Simulation summary

According to r2SCAN meta-GGA, VMoRh3 in C2/c has an interband ε2 (0.5 eV) of 102, an interband ε2 (0.75 eV) of 51, an interband ε2 (1 eV) of 44, an interband ε2 (1.25 eV) of 46, an interband ε2 (1.5 eV) of 49 and an interband ε2 (2 eV) of 49.

According to r2SCAN meta-GGA, Sr4AgIn12 in Im-3m has a colour CIELAB (L*) of 89, a colour CIELAB (a*) of 2, a colour CIELAB (b*) of 3 and a colour CIELAB (C*) of 3.

According to DFT-LDA, MgIn2HfO6 in R3 has an electron effective mass of 0.32 m_e.

According to r2SCAN meta-GGA, LaNi4As2 in R-3m has a bulk modulus of 140 GPa.

At the r2SCAN meta-GGA level, YMnGa6 in P4/mmm shows a mean Bader basin volume (Y) of 16.7 Å³, a mean Bader basin volume (Mn) of 13.9 Å³ and a mean Bader basin volume (Ga) of 19.0 Å³.

According to HSE06 hybrid DFT, the (100) facet of Sr2In2O5 in C2/m (9.6 Å thin film) has a calculated band gap of 2.57 eV.

At the r2SCAN meta-GGA level, VCoRh in Cm shows an electrons per atom (filled shells, V 3d) of 3.8, a band centre from the Fermi level (filled shells, V 3d) of -2.44 eV, an electrons per atom (filled shells, Co 3d) of 7.7, a band centre from the Fermi level (filled shells, Co 3d) of -2.57 eV, an electrons per atom (filled shells, Rh 4d) of 8.3 and a band centre from the Fermi level (filled shells, Rh 4d) of -3.43 eV.

At the BEEF-vdW level, SrIn2As2 in P6_3/mmc shows a bulk modulus of 40 GPa.